DFT results

At the r2SCAN level, LuScO3 (P6_3cm, no. 185) shows a rms displacement along one axis at 298 K (Lu) of 0.064 Å, a rms displacement along one axis at 298 K (Sc) of 0.062 Å and a rms displacement along one axis at 298 K (O) of 0.074 Å. At the r2SCAN+rVV10 level, ZrSnF6 (P2/c, no. 13) shows a rms displacement along one axis at 298 K (Zr) of 0.079 Å, a rms displacement along one axis at 298 K (Sn) of 0.102 Å and a rms displacement along one axis at 298 K (F) of 0.117 Å. According to r2SCAN+U, rhodochrosite (MnCO3) (R-3c) has a rms displacement along one axis at 298 K (Mn) of 0.083 Å, a rms displacement along one axis at 298 K (C) of 0.077 Å and a rms displacement along one axis at 298 K (O) of 0.093 Å. At the r2SCAN level, V2CP MAX phase (P63/mmc) shows a rms displacement along one axis at 298 K (V) of 0.054 Å, a rms displacement along one axis at 298 K (C) of 0.059 Å and a rms displacement along one axis at 298 K (P) of 0.056 Å. At the r2SCAN level, YIn(BO3)2 (R-3, no. 148) shows a rms displacement along one axis at 298 K (Y) of 0.072 Å, a rms displacement along one axis at 298 K (In) of 0.066 Å, a rms displacement along one axis at 298 K (B) of 0.073 Å and a rms displacement along one axis at 298 K (O) of 0.085 Å. At the r2SCAN+rVV10 level, Cs3InO3 (P2_1/c, no. 14) shows a rms displacement along one axis at 298 K (Cs) of 0.142 Å, a rms displacement along one axis at 298 K (In) of 0.111 Å and a rms displacement along one axis at 298 K (O) of 0.152 Å. At the r2SCAN level, BaAg (Pnma, no. 62) shows a rms displacement along one axis at 298 K (Ba) of 0.141 Å and a rms displacement along one axis at 298 K (Ag) of 0.149 Å. At the r2SCAN level, β-KSiH3 shows a rms displacement along one axis at 298 K (K) of 0.167 Å, a rms displacement along one axis at 298 K (Si) of 0.156 Å and a rms displacement along one axis at 298 K (H) of 0.214 Å.